{"formula": "Cd₇Se₃Te₄", "sg": "No. 160", "xc": "DFT-r2SCAN", "average electron effective mass [m_0]": 0.09}
{"formula": "phosphorus(III) chloride", "sg": "No. 173", "xc": "rVV10", "remark": "doubtful", "average electron effective mass [m_0]": 2.37}